Calculated properties

Formula & Symmetry & System & Functional & Remark & Result \\
\hline
HgGa4Sb4Te & #160 & valence-band holes & r²SCAN+SOC & The undoped crystal's own electrons and holes change the coefficient by 10 μV/K or more up to 10¹⁸ per cm³ at 300 K, up to 10¹⁹ at 600 K and up to 10¹⁹ at 900 K, and the second set's often at heavier doping and lower temperature too. Those values, of which some even have their sign reversed, hang on the gap, and on giving electrons and holes the same relaxation time. r2SCAN can close a real gap. HSE06 gives these bands a gap of 0.34 eV & peak thermoelectric power factor per relaxation time at room temperature 2.4 ×10¹⁰ W/(m K² s); peak thermoelectric power factor per relaxation time at 600 K 8.1 ×10¹⁰ W/(m K² s); peak thermoelectric power factor per relaxation time at 900 K 17 ×10¹⁰ W/(m K² s) \\
Ba3CaSn2O6 & #164 & conduction-band electrons & HSE06+SOC & - & peak τ-scaled power factor σS²/τ at room temperature under the constraint abs(S) ≥ 100 μV K⁻¹ 9.1 ×10¹⁰ W/(m K² s) \\
CsTh2(PO4)3 & #15 & valence-band holes & HSE06+SOC & - & peak thermoelectric power factor per relaxation time at room temperature 6.4 ×10¹⁰ W/(m K² s) \\
Sr2GeF8 & C2/m & holes & HSE06+SOC & - & peak thermoelectric power factor per relaxation time at room temperature 16 ×10¹⁰ W/(m K² s); peak thermoelectric power factor per relaxation time at 600 K 16 ×10¹⁰ W/(m K² s); peak thermoelectric power factor per relaxation time at 900 K 17 ×10¹⁰ W/(m K² s) \\
ordered BiTe0.5S2.5 & #63 & valence-band holes & HSE06+SOC & - & peak thermoelectric power factor per relaxation time at room temperature 17 ×10¹⁰ W/(m K² s); peak thermoelectric power factor per relaxation time at 600 K 36 ×10¹⁰ W/(m K² s); peak thermoelectric power factor per relaxation time at 900 K 54 ×10¹⁰ W/(m K² s) \\
Cu2ZnGeTe3S & Cm & holes & r²SCAN+SOC & The undoped crystal's own electrons and holes change the coefficient by 10 μV/K or more up to 10¹⁹ per cm³ at 300 K, up to 10²⁰ at 600 K and up to 10²⁰ at 900 K, and the second set's often at heavier doping and lower temperature too. Those values, of which some even have their sign reversed, hang on the overlap, and on giving electrons and holes the same relaxation time. r2SCAN can close a real gap. HSE06 gives these bands a gap of 0.41 eV & peak τ-scaled power factor σS²/τ at 600 K under the constraint abs(S) ≥ 100 μV K⁻¹ 31 ×10¹⁰ W/(m K² s) \\
ordered In0.5Al0.5P & #122 & valence-band holes & HSE06+SOC & - & peak thermoelectric power factor per relaxation time at room temperature 17 ×10¹⁰ W/(m K² s); peak thermoelectric power factor per relaxation time at 600 K 50 ×10¹⁰ W/(m K² s); peak thermoelectric power factor per relaxation time at 900 K 87 ×10¹⁰ W/(m K² s) \\
rock-salt RbF & Fm-3m & holes & r²SCAN+SOC & - & peak thermoelectric power factor per relaxation time at room temperature 69 ×10¹⁰ W/(m K² s); peak thermoelectric power factor per relaxation time at 600 K 85 ×10¹⁰ W/(m K² s); peak thermoelectric power factor per relaxation time at 900 K 83 ×10¹⁰ W/(m K² s) \\
ZnWN2 & #186 & conduction-band electrons & r²SCAN+SOC & The undoped crystal's own electrons and holes change the coefficient by 10 μV/K or more up to 10²⁰ per cm³ at 300 K, up to 10²⁰ at 600 K and up to 10²⁰ at 900 K, and the second set's often at heavier doping and lower temperature too. Those values hang on the overlap, and on giving electrons and holes the same relaxation time. r2SCAN can close a real gap. HSE06 gives these bands a gap of 0.35 eV & peak thermoelectric power factor per relaxation time at room temperature 16 ×10¹⁰ W/(m K² s); peak thermoelectric power factor per relaxation time at 600 K 47 ×10¹⁰ W/(m K² s); peak thermoelectric power factor per relaxation time at 900 K 81 ×10¹⁰ W/(m K² s) \\
Ti2O(PO4)2 & #2 & valence-band holes & HSE06+SOC & The holes are so heavy that they may hop rather than move in bands, which the calculation assumes & peak thermoelectric power factor per relaxation time at room temperature 3.7 ×10¹⁰ W/(m K² s); peak thermoelectric power factor per relaxation time at 600 K 3.3 ×10¹⁰ W/(m K² s); peak thermoelectric power factor per relaxation time at 900 K 4.5 ×10¹⁰ W/(m K² s) \\
AuP & Imma & holes & HSE06+SOC & - & peak thermoelectric power factor per relaxation time at room temperature 41 ×10¹⁰ W/(m K² s); peak thermoelectric power factor per relaxation time at 600 K 81 ×10¹⁰ W/(m K² s); peak thermoelectric power factor per relaxation time at 900 K 110 ×10¹⁰ W/(m K² s) \\
KZnB3O6 & #2 & valence-band holes & r²SCAN+SOC & - & peak thermoelectric power factor per relaxation time at room temperature 12 ×10¹⁰ W/(m K² s); peak thermoelectric power factor per relaxation time at 600 K 17 ×10¹⁰ W/(m K² s); peak thermoelectric power factor per relaxation time at 900 K 17 ×10¹⁰ W/(m K² s) \\
SrCaSn & #62 & valence-band holes & HSE06+SOC & - & peak thermoelectric power factor per relaxation time at room temperature 4.9 ×10¹⁰ W/(m K² s); peak thermoelectric power factor per relaxation time at 600 K 11 ×10¹⁰ W/(m K² s); peak thermoelectric power factor per relaxation time at 900 K 16 ×10¹⁰ W/(m K² s) \\
MgSb2F12 & #2 & conduction-band electrons & HSE06+SOC & - & peak thermoelectric power factor per relaxation time at room temperature 3.6 ×10¹⁰ W/(m K² s); peak thermoelectric power factor per relaxation time at 600 K 9.8 ×10¹⁰ W/(m K² s); peak thermoelectric power factor per relaxation time at 900 K 17 ×10¹⁰ W/(m K² s) \\
skippenite (Bi2TeSe2) & R-3m & electrons & r²SCAN+SOC & The undoped crystal's own electrons and holes change the coefficient by 10 μV/K or more up to 10¹⁸ per cm³ at 300 K, up to 10¹⁹ at 600 K and up to 10²⁰ at 900 K, and the second set's often at heavier doping and lower temperature too. Those values hang on the gap, and on giving electrons and holes the same relaxation time. r2SCAN usually makes a gap too narrow. HSE06 gives these bands a gap of 0.19 eV & peak thermoelectric power factor per relaxation time at room temperature 2.0 ×10¹⁰ W/(m K² s); peak thermoelectric power factor per relaxation time at 600 K 6.9 ×10¹⁰ W/(m K² s); peak thermoelectric power factor per relaxation time at 900 K 16 ×10¹⁰ W/(m K² s) \\
TbSb & #225 & valence-band holes & hybrid DFT (HSE06) & - & peak thermoelectric power factor per relaxation time at room temperature 0.18 ×10¹⁰ W/(m K² s); peak thermoelectric power factor per relaxation time at 600 K 0.80 ×10¹⁰ W/(m K² s); peak thermoelectric power factor per relaxation time at 900 K 1.8 ×10¹⁰ W/(m K² s) \\
Zn2Si2As3P & #5 & valence-band holes & HSE06+SOC & - & peak thermoelectric power factor per relaxation time at room temperature 10 ×10¹⁰ W/(m K² s); peak thermoelectric power factor per relaxation time at 600 K 37 ×10¹⁰ W/(m K² s); peak thermoelectric power factor per relaxation time at 900 K 70 ×10¹⁰ W/(m K² s) \\
YSiF7 & #4 & valence-band holes & r²SCAN+SOC & The holes are so heavy that they may hop rather than move in bands, which the calculation assumes & peak thermoelectric power factor per relaxation time at room temperature 3.4 ×10¹⁰ W/(m K² s); peak thermoelectric power factor per relaxation time at 600 K 5.0 ×10¹⁰ W/(m K² s); peak thermoelectric power factor per relaxation time at 900 K 6.7 ×10¹⁰ W/(m K² s) \\
ScAgGe & #189 & valence-band holes & HSE06+SOC & - & peak thermoelectric power factor per relaxation time at room temperature 7.3 ×10¹⁰ W/(m K² s); peak thermoelectric power factor per relaxation time at 600 K 14 ×10¹⁰ W/(m K² s); peak thermoelectric power factor per relaxation time at 900 K 20 ×10¹⁰ W/(m K² s) \\
M-fergusonite LuNbO4 & - & valence-band holes & r²SCAN+SOC & - & peak thermoelectric power factor per relaxation time at room temperature 9.5 ×10¹⁰ W/(m K² s); peak thermoelectric power factor per relaxation time at 600 K 22 ×10¹⁰ W/(m K² s); peak thermoelectric power factor per relaxation time at 900 K 25 ×10¹⁰ W/(m K² s) \\
LaCuW2O8 & #2 & conduction-band electrons & HSE06+SOC & - & peak thermoelectric power factor per relaxation time at room temperature 7.9 ×10¹⁰ W/(m K² s); peak thermoelectric power factor per relaxation time at 600 K 6.8 ×10¹⁰ W/(m K² s); peak thermoelectric power factor per relaxation time at 900 K 5.8 ×10¹⁰ W/(m K² s) \\
TlC3H2S & P-1 & electrons & HSE06+SOC & - & peak thermoelectric power factor per relaxation time at room temperature 11 ×10¹⁰ W/(m K² s); peak thermoelectric power factor per relaxation time at 600 K 26 ×10¹⁰ W/(m K² s); peak thermoelectric power factor per relaxation time at 900 K 38 ×10¹⁰ W/(m K² s) \\
Ba2Bi2S5 & #12 & valence-band holes & HSE06+SOC & - & peak τ-scaled power factor σS²/τ at room temperature under the constraint abs(S) ≥ 100 μV K⁻¹ 11 ×10¹⁰ W/(m K² s) \\
ordered In1.5Al0.5O3 & #148 & conduction-band electrons & HSE06+SOC & - & peak thermoelectric power factor per relaxation time at room temperature 2.1 ×10¹⁰ W/(m K² s); peak thermoelectric power factor per relaxation time at 600 K 5.8 ×10¹⁰ W/(m K² s); peak thermoelectric power factor per relaxation time at 900 K 10 ×10¹⁰ W/(m K² s) \\
SnS & #2 & valence-band holes & r²SCAN+SOC & The undoped crystal's own electrons and holes change the coefficient by 10 μV/K or more up to 10¹⁸ per cm³ at 900 K, and the second set's often at heavier doping and lower temperature too. Those values hang on the gap, and on giving electrons and holes the same relaxation time. r2SCAN usually makes a gap too narrow. HSE06 gives these bands a gap of 0.99 eV & peak τ-scaled power factor σS²/τ at room temperature under the constraint abs(S) ≥ 100 μV K⁻¹ 7.2 ×10¹⁰ W/(m K² s) \\
YAg3Te3 & #148 & conduction-band electrons & r²SCAN+SOC & The undoped crystal's own electrons and holes change the coefficient by 10 μV/K or more up to 10¹⁸ per cm³ at 900 K, and the second set's often at heavier doping and lower temperature too. Those values hang on the gap, and on giving electrons and holes the same relaxation time. r2SCAN usually makes a gap too narrow. HSE06 gives these bands a gap of 1.48 eV & peak thermoelectric power factor per relaxation time at room temperature 17 ×10¹⁰ W/(m K² s); peak thermoelectric power factor per relaxation time at 600 K 32 ×10¹⁰ W/(m K² s); peak thermoelectric power factor per relaxation time at 900 K 38 ×10¹⁰ W/(m K² s) \\
ordered In0.125Al0.875N & #8 & valence-band holes & r²SCAN+SOC & - & peak thermoelectric power factor per relaxation time at room temperature 18 ×10¹⁰ W/(m K² s); peak thermoelectric power factor per relaxation time at 600 K 42 ×10¹⁰ W/(m K² s); peak thermoelectric power factor per relaxation time at 900 K 53 ×10¹⁰ W/(m K² s) \\
NaSr2IO6 & #14 & valence-band holes & r²SCAN+SOC & The holes are so heavy that they may hop rather than move in bands, which the calculation assumes & peak thermoelectric power factor per relaxation time at room temperature 9.0 ×10¹⁰ W/(m K² s); peak thermoelectric power factor per relaxation time at 600 K 9.2 ×10¹⁰ W/(m K² s); peak thermoelectric power factor per relaxation time at 900 K 9.2 ×10¹⁰ W/(m K² s) \\
LiSi & #88 & valence-band holes & r²SCAN+SOC & The undoped crystal's own electrons and holes change the coefficient by 10 μV/K or more up to 10¹⁹ per cm³ at 300 K, up to 10²⁰ at 600 K and up to 10²⁰ at 900 K, and the second set's often at heavier doping and lower temperature too. Those values, of which some even have their sign reversed, hang on the gap, and on giving electrons and holes the same relaxation time. r2SCAN usually makes a gap too narrow. HSE06 gives these bands a gap of 0.23 eV & peak thermoelectric power factor per relaxation time at room temperature 9.2 ×10¹⁰ W/(m K² s); peak thermoelectric power factor per relaxation time at 600 K 27 ×10¹⁰ W/(m K² s); peak thermoelectric power factor per relaxation time at 900 K 51 ×10¹⁰ W/(m K² s) \\
Ba2AgBi & Fm-3m & holes & HSE06+SOC & - & peak τ-scaled power factor σS²/τ at room temperature under the constraint abs(S) ≥ 100 μV K⁻¹ 18 ×10¹⁰ W/(m K² s); peak τ-scaled power factor σS²/τ at 600 K under the constraint abs(S) ≥ 100 μV K⁻¹ 59 ×10¹⁰ W/(m K² s) \\
BaS3O9 & #4 & conduction-band electrons & r²SCAN+SOC & The electrons are so heavy that they may hop rather than move in bands, which the calculation assumes & peak thermoelectric power factor per relaxation time at room temperature 3.4 ×10¹⁰ W/(m K² s); peak thermoelectric power factor per relaxation time at 600 K 2.6 ×10¹⁰ W/(m K² s); peak thermoelectric power factor per relaxation time at 900 K 2.0 ×10¹⁰ W/(m K² s) \\
Li4Ca2MgSi2N6 & #12 & valence-band holes & r²SCAN+SOC & - & peak thermoelectric power factor per relaxation time at room temperature 18 ×10¹⁰ W/(m K² s); peak thermoelectric power factor per relaxation time at 600 K 32 ×10¹⁰ W/(m K² s); peak thermoelectric power factor per relaxation time at 900 K 37 ×10¹⁰ W/(m K² s) \\